Computed values

Boltzmann equation in r2SCAN predicts that Mg2GaPN4 in Pmn2_1 has a coherence fraction κ_C/(κ_P + κ_C) at room temperature from r2SCAN BTE calculations of 0.49 %, a ratio of maximum to minimum directional lattice thermal conductivity at room temperature from the Boltzmann transport equation with the r2SCAN functional of 1.52, a minimum principal component of κ_ph(300 K) from the BTE at the r²SCAN level of 33.07 W/m·K, a mean relative spectral width of the phonon modes at room temperature from Boltzmann transport theory at the r²SCAN level of 0.56 % and a directionally averaged lattice contribution to the thermal conductivity at room temperature (DFT, r2SCAN) of 43.4 W/m·K.
r2SCAN predicts that Mg2ScTaO6 in R3 ((0001)-plane biaxial strain: +1.5%) has a lowest zone-center optical phonon frequency (negative if imaginary) of 193.4 cm⁻¹, a ⟨ε_∞⟩ of 4.015, a zero-frequency electronic refractive index (directional average) of 2.004 and a birefringence (n_e − n_o) of -0.047.
PBEsol predicts that HfAuLi2 in F-43m has a lowest zone-center optical phonon frequency (negative if imaginary) of 125.3 cm⁻¹.
r2SCAN+rVV10 with HSE06 band edges predicts that the BaO2(110) (I4/mmm)/ScAl3N4(010) (Cm) [wurtzite (11-20)] heterojunction has a band offset VBM(film) − VBM(substrate) of -0.78 eV and a band offset CBM(film) − CBM(substrate) of -1.96 eV.
r2SCAN+SOC predicts that LaTiAsO2 in Cmcm (remark: The undoped crystal's own electrons and holes change the coefficient by 10 μV/K or more up to 10¹⁹ per cm³ at 300 K, up to 10²⁰ at 600 K and up to 10²⁰ at 900 K, and the second set's often at heavier doping and lower temperature too. Those values, of which some even have their sign reversed, hang on the overlap, and on giving electrons and holes the same relaxation time. r2SCAN can close a real gap. HSE06 gives these bands a gap of 0.04 eV) has an intrinsic Seebeck coefficient at room temperature with DOS scattering of 30 uV/K, an intrinsic Seebeck coefficient at 600 K with DOS scattering of 44 uV/K and an intrinsic Seebeck coefficient at 900 K with DOS scattering of 47 uV/K.
r2SCAN gives K2LiAgF6 in Fm-3m an energy above the convex hull of 0.0 meV per atom, an E_coh of 3.53 eV atom⁻¹ and a mass density of 3.75 g cm⁻³.
r2SCAN+SOC predicts that Ta2Co3Ni3 in Pmmm has a Ta orbital magnetic moment (spin quantization axis along c) of -0.006 μB and an orbital magnetic moment of tantalum with spins along the a axis of -0.006 μB.
r2SCAN predicts that a PtSi3P2(014) slab in P1 (terminated by Si0.5P0.5 (out of PtSi3P2), with PtSi3P2 beneath) has a work function φ of 5.10 eV.
r2SCAN+rVV10 gives GaSiS3 in P-31m (600 K) a median heat-carrier MFP of 26 nm, a median heat-carrier speed of 3.1 km/s and a median phonon lifetime (heat-carrying modes) of 5.9 ps.
r2SCAN+rVV10 gives C40H24CuN6O6 in P-1 a magnetisation μ_0M of 0.014 T.
PBEsol gives SrNa2SiTe4 in I222 a lowest zone-center optical phonon frequency (negative if imaginary) of -27.16 cm⁻¹.
r2SCAN predicts that BaSr2RhO6 in P2_1/c has a bulk-to-shear modulus ratio of 2.56, a longitudinal speed of sound of 5.15 km/s, a transverse wave speed c_T of 2.61 km/s, an average speed of sound of 2.93 km/s, a Debye temperature θ_D of 350 K and a minimum lattice thermal conductivity of 0.93 W/m·K.
r2SCAN gives Ta5Cr4Fe in P4/mmm a magnetic moment per atom of 0.00 μB per atom.
r2SCAN predicts that crystalline Hf3AlC4 deposited on ZrO2 (remark: a learned potential made the glass) has a work function Φ of the detached electrode of 4.225 eV and an ideal work of separation with unrelaxed surfaces of 2.370 J/m^2.
r2SCAN+rVV10 predicts that Ce4Te3S4 in C2/m has a [10−1]-direction electron mass of 0.50 m0, a [101]-direction electron mass of 1.4 m0 and a m_e* along b of 2.1 m0.
r2SCAN predicts that Zr2TiAgC in P4/mmm has an interband ε_2 at 3 eV of 13 and an interband ε_2 at 5 eV of 10.
r2SCAN+SOC gives NaZnP in P4/nmm (remark: The undoped crystal's own electrons and holes change the coefficient by 10 μV/K or more up to 10¹⁸ per cm³ at 900 K, and the second set's often at heavier doping and lower temperature too. Those values hang on the gap, and on giving electrons and holes the same relaxation time. r2SCAN usually makes a gap too narrow. HSE06 gives these bands a gap of 1.75 eV) a Seebeck coefficient α at 600 K without doping of -264 uV/K and a Seebeck coefficient α at 900 K without doping of -157 uV/K.
r2SCAN predicts that RhTi3Se6 in R-3 has a theoretical electronic band gap of 0.00 eV.
r2SCAN predicts that chalcopyrite AgGaSe2 has a theoretical electronic band gap of 0.84 eV. Measurements on it find a band gap of 1.81 eV (298 K, direct).
r2SCAN with HSE06 band edges predicts that nitrogen incorporated on the oxygen sublattice in Y2WO6 in P2_12_12_1 (Wyckoff 4a (0.18, 0.64, 0.82), at the chemical potential limit that most favors the defect) (remark: further charges may be stable) has a charge-state +3 formation energy (E_F at the VB maximum) of -2.48 eV, a charge-state +2 formation energy (E_F at the VB maximum) of -1.24 eV, a charge-state +1 formation energy (E_F at the VB maximum) of 0.49 eV, a charge-state 0 formation energy (E_F at the VB maximum) of 2.42 eV and a charge-state -1 formation energy (E_F at the VB maximum) of 4.57 eV.
r2SCAN and HSE06 predicts that Li2CuO2 in C2/m has a clamped-ion dielectric permittivity ε(∞) of 3.62, an ε_0 − ε_∞ of 4.00, a RI of 1.90, a birefringence magnitude of 0.305, a normal-incidence reflectivity from ε_∞ of 0.097 and an electronic polarizability of 5.08 Å³ per formula unit.
r2SCAN predicts that AuSb2Se in Pmmm has a mean atomic volume of 23.8 Å³ per atom.
r2SCAN+U gives K3Cu2PdF9 in P4/mmm an E_form of -2.30 eV atom⁻¹.
HSE06 gives TiPo3O8 in Ia-3 a theoretical minimum direct band gap of 4.34 eV, a theoretical energy gap including spin-orbit interaction of 3.72 eV, a mass density of 8.26 g cm⁻³ and an energy relative to competing phases of 24 meV per atom.